| Crystal | Space group | Method | Result |
|---|---|---|---|
| orthorhombic Sr3Pd6Sn3AsP2 | Fmm2, orthorhombic | PET-MAD-S 1.6 (machine-learned potential) | volume of the unit cell 1270 Å³; number of formula units Z 4; volume per atom 21.16 Å³ |
| Ga5NSb4 | I-4 | PBEsol+D3 | conventional cell volume 476.1 Å³; number of formula units Z 2 |